Simulation summary

When AgIn (P3m1) is calculated with PBEsol, the unit cell volume (Z = 4) is 161.7 Å³.
When α-CdSO4 is calculated with rev-vdW-DF2, the conventional cell volume is 148.3 Å³, the number of atoms in the cell is 12 and the volume per atom is 12.36 Å³.
We ran HSE06 on NaNO2 (Imm2) and found that its conventional cell volume (8 atoms) is 107.9 Å³.
When HfTa2Nb2C5 (C2/m) is calculated with r2SCAN, the volume of the unit cell (20 atoms) is 228.0 Å³ and the volume per atom is 11.40 Å³.
We ran PET-OMat-S (machine-learned potential) on Cd2TeSe (P4/mmm) and found that its cell volume V is 105.6 Å³ and its number of formula units Z is 1.
We ran PBE+D3(BJ) on InGaS2 (P-6m2) and found that its unit cell volume is 190.6 Å³, its number of formula units Z is 2 and its volume per atom is 23.82 Å³.
We ran SevenNet-0 (machine-learned potential) on SrAl2HfO6 (Imm2) and found that its volume of the conventional unit cell is 210.7 Å³ and its number of formula units Z is 2.
We ran WC on AgTlSe2 (R-3m) and found that its unit-cell volume (hexagonal axes, Z = 3) is 270.9 Å³ and its volume per atom is 22.57 Å³.
We ran PBEsol on CuZnCdInS4 (I-4) and found that its volume of the conventional unit cell (Z = 2) is 340.2 Å³ and its volume per atom is 21.26 Å³.
When güggenite (MgCu2O3) is calculated with r2SCAN+rVV10, the unit cell volume is 117.6 Å³ and the number of atoms in the cell is 12.
We ran r2SCAN on NaCuHfSe3 (Pnma) and found that its cell volume V (24 atoms) is 534.2 Å³.
We ran r2SCAN+rVV10 on Ba5H8Cl2 (R3m) and found that its cell volume (hexagonal axes) is 923.4 Å³ and its number of atoms in the cell is 45.
We ran r2SCAN on Pb2SiGe3 (P3m1) and found that its volume of the conventional unit cell is 170.0 Å³ and its number of atoms in the cell is 6.
We ran r2SCAN+rVV10 on TaIrSn (F-43m) and found that its cell volume is 235.6 Å³ and its number of formula units Z is 4.
We ran WC on TaMn4Rh (F-43m) and found that its unit cell volume is 292.0 Å³ and its number of atoms in the cell is 24.
We ran r2SCAN on Ba2Au4AlSn3 (P-4m2) and found that its cell volume (10 atoms) is 253.6 Å³ and its volume per atom is 25.36 Å³.
We ran PET-MAD-S 1.6 (machine-learned potential) on SrCaIrRh3 (R3m) and found that its cell volume V (hexagonal axes) is 330.7 Å³ and its number of atoms in the cell is 18.
When La6MgCo2 (C2/m) is calculated with r2SCAN, the conventional cell volume is 522.4 Å³, the number of formula units Z is 2 and the volume per atom is 29.02 Å³.
We ran r2SCAN on Be3CdZn3S7 (R3m) and found that its volume of the unit cell (hexagonal axes, Z = 3) is 760.2 Å³.
When Pb4SSe2Te (R3m) is calculated with r2SCAN+rVV10, the unit-cell volume (hexagonal axes) is 706.5 Å³ and the number of formula units Z is 3.
When TiPd (P4/nmm) is calculated with r2SCAN+SOC, the unit cell volume is 62.81 Å³ and the number of atoms in the cell is 4.
We ran r2SCAN on NbRuCo (P6_3/mmc) and found that its volume of the unit cell (6 atoms) is 81.77 Å³ and its volume per atom is 13.63 Å³.
We ran GFN1-xTB (tight binding) on Ga4Al2As5P (C222) and found that its cell volume is 550.1 Å³, its number of atoms in the cell is 24 and its volume per atom is 22.92 Å³.
When Gd7Ir2Te2 (Imm2) is calculated with r2SCAN+rVV10, the unit-cell volume (22 atoms) is 602.6 Å³.